HSE06 gives SrMn(AsO4)2 in C2/m, no. 12 a calculated E_g^dir of 3.52 eV.

HSE06 gives Zn2SnGeN4 in Pmn21, no. 31 a calculated E_g^dir of 1.98 eV, a bandgap calculated with spin–orbit coupling (SOC) of 1.98 eV, a density of 6.36 g/cm³ and a formation energy with respect to competing phases of 25 meV atom⁻¹.